First-principles data

According to PBEsol, TiNbC2 (#160) (lattice parameters set to TiCrC2 values) (remark: without LO-TO splitting) has a top optical phonon of 870 cm⁻¹. At the r2SCAN level, InCuSb2 (#65) shows a density of states within about 0.2 eV of the Fermi level of 0.429 states/eV per atom, a Drude plasma energy (mean over directions) of 6.625 eV and a resistivity times mean free path, ρλ (mean over directions) of 11.59 10⁻¹⁶ Ω m². According to r2SCAN, FeRh6Cu (#123) has a nearest neighbours (Fe–Rh) of 2.66 Å, a nearest neighbours (Rh–Rh) of 2.66 Å and a nearest neighbours (Rh–Cu) of 2.67 Å. According to r2SCAN + spin-orbit coupling, C4H4O4 (#14) has a valence spin splitting of 0.00 meV, a valence spin splitting coefficient α of 0.00 eV Å, a conduction spin splitting of 0.00 meV and a conduction spin splitting coefficient α of 0.00 eV Å. According to r2SCAN, Ti2Te2S (#11) has a Curie temperature of 123 K, a mean field temperature of 223 K and a magnon bandwidth of 341 meV. According to r2SCAN, YZr2Rh (#99) has a field gradient Vzz (Y) of -1.97 ×10²¹ V/m², a field gradient's asymmetry (Y) of 0.00, a field gradient Vzz (Rh) of -1.63 ×10²¹ V/m² and a field gradient's asymmetry (Rh) of 0.00. At the r2SCAN+rVV10 level, C12H10Cu3N36O2 (#2) shows a layer net moment of 1 μB per formula unit, a layer thickness between outermost nuclei of 8.99 Å, a layer spacing in the crystal of 7.35 Å and a shortest contact between layers of 1.67 Å. According to r2SCAN+U, SrLaCuAlO5 (Pbcm) has an energy above hull of 32 meV/atom and a density of 5.52 g/cm³. According to r2SCAN+U, GeMoO4 (I41md) has a Curie temperature of 133 K, a mean field temperature of 234 K, a Curie Weiss temperature of 234 K, a magnon bandwidth of 122 meV, a spin wave stiffness of 52 meV Å² and an exchange stiffness of 0.66 pJ/m. At the r2SCAN level, Sc6RuPd (#139) shows a colour CIELAB (L*) of 71, a colour CIELAB (a*) of 3, a colour CIELAB (b*) of -3 and a colour CIELAB (C*) of 4. At the r2SCAN level, Au5Ga2Sb2 (#2) shows a quadrupole coupling size (Sb) of 112 MHz and a highest NQR line (Sb) of 31.8 MHz. According to r2SCAN+U, KLaPuBr6 (#163) has a mean Bader charge (K) of 0.87 e, a mean Bader charge (La) of 2.00 e, a mean Bader charge (Pu) of 1.56 e and a mean Bader charge (Br) of -0.74 e. According to r2SCAN, a (001)-oriented surface of Fe5Al6 (#71) (Fe-terminated, with 2 Al beneath) has a surface energy of 1.85 J/m². According to r2SCAN, BaSi4O9 (#188) has a lattice thermal conductivity in its best direction at 300 K by the Boltzmann equation in r2SCAN of 8.90 W/(m K). According to r2SCAN+rVV10, Sr5Ge2Bi2 (#64) has a sizes of spin moments (with spin-orbit coupling, Ge) of 0.14 μB. According to PBEsol on HSE06 bands + spin-orbit coupling, tetragonal SiS2 (+2.25% axial strain in the [110] direction) has an electron mobility at 300 K (mean over directions) of 120.4 cm²/(V s), an electron mobility at 300 K (along the stress) of 106.6 cm²/(V s), an electron mobility at 300 K (across the stress, on average) of 127.3 cm²/(V s), a hole mobility at 300 K (mean over directions) of 22.32 cm²/(V s), a hole mobility at 300 K (along the stress) of 21.66 cm²/(V s) and a hole mobility at 300 K (across the stress, on average) of 22.65 cm²/(V s). According to r2SCAN+rVV10, CoBi3 (#14) has a volume of 26.3 Å³ per atom. At the r2SCAN+rVV10 level, K2Pb2SeS2 (#12) shows a mean Bader basin volume (K) of 21.8 Å³, a mean Bader basin volume (Pb) of 34.5 Å³, a mean Bader basin volume (Se) of 42.7 Å³ and a mean Bader basin volume (S) of 33.9 Å³. At the r2SCAN level, Cu2ZnSiTe2Se2 (#5) shows a calculated least direct gap with spin-orbit coupling of 0.62 eV. According to r2SCAN, KH2C10O8S4 (#2) has a field gradient Vzz (K) of 1.13 ×10²¹ V/m², a field gradient's asymmetry (K) of 0.52, a quadrupole coupling size (K) of 1.64 MHz, a highest NQR line (K) of 0.859 MHz, a field gradient Vzz (H) of 0.55 ×10²¹ V/m² and a field gradient's asymmetry (H) of 0.85. According to r2SCAN + spin-orbit coupling, AgCuHgSiS4 (#82) (remark: The undoped crystal's own electrons and holes change the coefficient by 10 μV/K or more up to 10¹⁸ per cm³ at 600 K and up to 10¹⁹ at 900 K, and the second set's often at heavier doping and lower temperature too. Those values, of which some even have their sign reversed, hang on the gap, and on giving electrons and holes the same relaxation time. r2SCAN usually makes a gap too narrow. HSE06 gives these bands a gap of 1.45 eV) has a undoped conductivity over relaxation time (a, 600 K) of 0.024 ×10¹⁸ per Ω m s, a undoped conductivity over relaxation time (a, 900 K) of 0.33 ×10¹⁸ per Ω m s, a undoped conductivity over relaxation time (c, 600 K) of 0.015 ×10¹⁸ per Ω m s and a undoped conductivity over relaxation time (c, 900 K) of 0.19 ×10¹⁸ per Ω m s. At the HSE06 level, interstitial oxygen in ordered Hf0.5Zr0.5O2 (#7) (ordered alloy) shows a net spin moment (charge 0) of 0 μB and a net spin moment (charge -2) of 0 μB. According to r2SCAN, BaBe(PO4)F (#9) (T = 300 K) has a lattice thermal conductivity of 2.0 W/(m K), an isotopically pure lattice thermal conductivity of 2.0 W/(m K), a lattice thermal conductivity in 100 nm grains of 1.7 W/(m K), a lattice thermal diffusivity of 0.93 mm²/s, an isochoric heat capacity of 2.18 MJ/(m³ K) and a heat capacity weighted anharmonic linewidth percent of frequency of 2.2. According to r2SCAN+rVV10 shifted to the HSE06 gap, BaGa2Se2S2 (#66) has a refractive index at 589 nm (along a) of 2.46, a refractive index at 589 nm (along b) of 2.36 and a refractive index at 589 nm (along c) of 2.26.